Simulation summary

We ran OFR2 on ordered Ba0.5Sr0.5PtGe3 (Amm2) and found that its calculated band gap is 0.00 eV.

We ran DFT-HSE06 on Be on B's site next to a vacancy of N in h-BN (P63/mmc) and found that its magnetic moment (q = +2) is 0 μB, its magnetic moment (q = 0) is 0 μB, its magnetic moment (q = -1) is 1 μB and its magnetic moment (q = -2) is 0 μB.

When ordered Mg0.5Hg0.5Te (R3m) is calculated with AMSET without the carriers' screening of phonons (r2SCAN's bands fitted to HSE06's, with spin-orbit coupling), the electron mobility at 600 K (AMSET) is 254 cm2/V·s, the peak n-type thermoelectric power factor S²σ at 600 K from AMSET is 3.5 μW/(cm K²), the AMSET-predicted Seebeck coefficient α at 600 K for 10¹⁹ cm⁻³ electron doping is -110 uV/K, the maximum n-type thermoelectric figure of merit at 600 K for an assumed κL is 0.18, the AMSET-calculated n-type mobility at 600 K along the axis with the second-highest mobility is 302 cm2/V·s and the intrinsic electron–polar-phonon scattering rate at 600 K is 70.5 per ps.

When Fe3IrN (Pm-3m) is calculated with DFT-r2SCAN (remark: doubtful), the enthalpy of formation is -0.07 eV per atom.

We ran r2SCAN+DMFT at 600 K with a fixed double counting, paramagnetic on CaFe3Sn4 (Fmmm) (double counting: fixed, bands: r2scan, kelvin: 600) and found that its band gap of the paramagnetic state from DMFT is 0.0 eV, its largest screened local moment along one axis from paramagnetic DMFT is 1.76 μB and its largest DMFT instantaneous on-site magnetic moment (z component) is 2.32 μB.

When Y2Rh2Ir3B4 (Fmmm) is calculated with DFT-r2SCAN, the K0 is 221 GPa.

When a vacant Be site (VBe) in Zn3BeTe4 (I-42m) is calculated with r2SCAN+rVV10 with HSE06 band edges, the number of unpaired electrons (q = -1) is 1 and the number of unpaired electrons (q = -2) is 0.00.

We ran DFT-r2SCAN on Ti3V3N (Fd-3m) and found that its partial DOS of Ti 3d states at EF per eV and Ti atom is 0.92, its partial DOS of V 3d states at EF per eV and V atom is 1.22 and its partial DOS of N 2p states at EF per eV and N atom is 0.076.

When ErCrTeO6 (P-31c) is calculated with r2SCAN+U, the one-dimensional rms displacement of Er atoms at 0 K is 0.030 angstrom, the one-dimensional rms displacement of Cr atoms at 0 K is 0.036 angstrom, the one-dimensional rms displacement of Te atoms at 0 K is 0.027 angstrom and the one-dimensional rms displacement of O atoms at 0 K is 0.053 angstrom.

We ran DFT-r2SCAN on Ba5Si3F (I4/mcm) and found that its real part of the dielectric function at 633 nm is 3.4 and its absorptive part ε2 of the complex permittivity for 633 nm light is 15.

When Cu3YAl2O6 (C2/m) is calculated with DFT-r2SCAN, the conduction-band effective mass is 0.68 mₑ.

When mobile electrons in Tl2SnO3 (Pnma) is calculated with HSE06+SOC, the Seebeck coefficient (1e+18 cm⁻³ doping, 900 K) is -660 uV/K, the Seebeck coefficient (1e+19 cm⁻³ doping, 900 K) is -463 uV/K, the Seebeck coefficient (1e+20 cm⁻³ doping, 900 K) is -276 uV/K and the Seebeck coefficient (1e+21 cm⁻³ doping, 900 K) is -106 uV/K.

When Ti2TlC (P63/mmc) is calculated with HSE06+SOC, the undoped Seebeck coefficient at 300 K is 9 uV/K, the undoped Seebeck coefficient at 600 K is 17 uV/K and the undoped Seebeck coefficient at 900 K is 24 uV/K.

We ran DFT-r2SCAN on Co3Ga2Ge (Cmmm) (remark: without LO-TO splitting) and found that its top zone-centre optical mode is 266 cm⁻¹.

We ran DFT-r2SCAN on Cu2C3N3H3I2 (Cmc2_1) and found that its dE_g/dP is 20.6 meV/GPa, its calculated band gap volume deformation potential is -0.34 eV, its calculated volume deformation potential of the minimum direct band gap is -0.72 eV and its bulk modulus B is 16.7 GPa.

We ran r2SCAN+U on Li2CoCrO4 (P2/m) and found that its conduction-band effective mass is 1.90 mₑ.

When the In 3d core level of TlSe-type TlInTe2 (reference: indium, in space group 139) is calculated with DFT-r2SCAN, the binding energy relative to the valence band maximum is 444.32 eV, the core-electron binding energy shift (ΔCEBE) is 0.42 eV, the initial-state shift is -0.11 eV and the screening contribution to the core-level shift is 0.53 eV.

When Ca4ZnIn3 (P4/mmm) is calculated with DFT-r2SCAN, the V/N is 27.3 Å3/atom.

When La3GdO4Cl4 (Pmm2) is calculated with DFT-r2SCAN, the electron effective mass me* along the b direction is 3.8 mₑ, the effective mass of electrons along the crystallographic a axis is 3.9 mₑ and the electron effective mass along the c axis is 6.4 mₑ.

When Ga2GeTe4 (I-42m) is calculated with r2SCAN+rVV10, the Ga 4s PDOS per atom integrated over occupied states is 1.2, the occupied Ga 4s band centre relative to EF is -7.91 eV, the Ga 4p PDOS per atom integrated over occupied states is 1.9, the Ge 4s PDOS per atom integrated over occupied states is 1.9, the occupied Ge 4s band centre relative to EF is -7.55 eV and the Ge 4p PDOS per atom integrated over occupied states is 2.1.

When La12Co5Sb (Immm) is calculated with DFT-r2SCAN, the partial DOS of La 5d states at EF per eV and La atom is 0.78, the partial DOS of La 4f states at EF per eV and La atom is 0.070, the partial DOS of Co 3d states at EF per eV and Co atom is 0.40, the partial DOS of Sb 5s states at EF per eV and Sb atom is 0.016 and the partial DOS of Sb 5p states at EF per eV and Sb atom is 0.15.

When skutterudite RhP3 is calculated with DFT-r2SCAN (remark: metallic, and in good metals electrons carry most of the heat), the B/G is 1.49, the longitudinal speed of sound is 7.81 km/s, the S-wave velocity VS is 4.65 km/s, the Debye sound velocity vD is 5.15 km/s, the Debye temperature TD is 607 K and the theoretical minimum κL is 1.5 W m⁻¹ K⁻¹.

We ran DSH on Rb3TaSeTe3 (R3m) (same cell size and shape as K3TaSeTe3) and found that its calculated smallest valence-to-conduction band gap at the same k-point is 2.778 eV.

When Ca2Rh2Hg (Immm) is calculated with OFR2, the density of states within about 0.2 eV of the Fermi energy is 0.670 states/eV per atom.